Pb2TiSnO6 [R3m, no. 160] by HSE → unit-cell volume (hexagonal axes, Z = 3) 389.7 Å³, volume per atom 12.99 Å³
orthorhombic potassium cyanide [Pmmn, no. 59] by rev-vdW-DF2 → unit cell volume 133.4 Å³, number of formula units Z 2
Ti4Mo3Ir [Pmmm, no. 47] by r²SCAN+rVV10 → unit cell volume (Z = 1) 122.1 Å³, volume per atom 15.26 Å³
ordered GeTe0.25S0.75 [R3, no. 146] by r²SCAN → volume of the unit cell (hexagonal axes, 24 atoms) 599.3 Å³
In2BiTe [R-3m, no. 166] by r²SCAN+rVV10 → unit cell volume (hexagonal axes) 357.2 Å³, number of formula units Z 3
MgGeAs2 [I-42d] by HSE → unit cell volume (16 atoms) 393.8 Å³
GaBN2 [R3m, no. 160] by r²SCAN → cell volume (hexagonal axes) 207.2 Å³, number of atoms in the cell 24, volume per atom 8.635 Å³
Ti3Mo3Co7 [R3m, no. 160] by LDA → unit cell volume (hexagonal axes, 39 atoms) 466.8 Å³, volume per atom 11.97 Å³
MnFe5 [C2/m] by MEAM (force field) → cell volume V (Z = 2) 142.0 Å³
Ga8AsP3Sb4 [C2] by r²SCAN → cell volume V 784.4 Å³, number of atoms in the cell 32, volume per atom 24.51 Å³
OsTc3N2 [P63/mmc, no. 194] by r²SCAN → unit cell volume (Z = 2) 132.8 Å³
CdNiAlO4 [C2/c, no. 15] by r²SCAN → conventional cell volume 298.5 Å³, number of atoms in the cell 28